First-principles data

According to HSE, Cs₄KGeAs₃ [Pnma] has an E_f of -0.45 eV atom⁻¹. At the GGA-PBEsol level, YScSn intermetallic [I4/mmm] shows an incompressibility of 69 GPa. At the r²SCAN level, Ca₂Mg₅Ag₄ intermetallic [Fmmm] shows an imaginary dielectric function ε_2 (interband only) at 0.5 eV of 97, an imaginary dielectric function ε_2 (interband only) at 0.75 eV of 48, an imaginary dielectric function ε_2 (interband only) at 1 eV of 29, an imaginary dielectric function ε_2 (interband only) at 1.25 eV of 23, an imaginary dielectric function ε_2 (interband only) at 1.5 eV of 17 and an imaginary dielectric function ε_2 (interband only) at 2 eV of 8.8. At the r²SCAN level, Ni₃Ir intermetallic [Imm2] shows a net magnetization of 0.65 T and a spin polarization ratio at the Fermi level of -59 %. According to r²SCAN, Cu₇Ga intermetallic [Fm3̄m] (remark: metallic, and in good metals electrons carry most of the heat) has an electronic thermal conductivity LσT at room temperature (Wiedemann–Franz) of 200 W/(m·K), a bulk-to-shear modulus ratio of 2.86, a compressional wave velocity of 5.03 km s⁻¹, a transverse elastic wave velocity v_t of 2.45 km s⁻¹, a mean acoustic wave velocity of 2.76 km s⁻¹, a Debye temp. of 361 K and a glass limit of κ_lat of 1.1 W/(m·K). At the r²SCAN level, Zr3Ti3N [Fd-3m] shows an EFG tensor eigenvalue V_zz for Zr of 10.1 ×10²¹ V/m², a Zr-site field-gradient asymmetry parameter of 0.69, an absolute value of the nuclear quadrupole coupling constant of zirconium of 43.2 MHz, a highest NQR transition frequency for Zr of 12.0 MHz, an EFG tensor eigenvalue V_zz for N of 0.46 ×10²¹ V/m² and a N-site field-gradient asymmetry parameter of 0.00. According to r²SCAN, Sc₂MgAl intermetallic [Fm3̄m] has a VLT (10 nm film) of 23 % and an average interband contribution to Im(ε) in the 800–2500 nm range of 28. At the PET-MAD-S 1.6 (machine-learned potential) level, ZrAuSb (zirconium gold antimonide) [Pnma] shows a lowest optical-branch frequency at the BZ center (negative for an imaginary mode) of 22.08 cm^-1.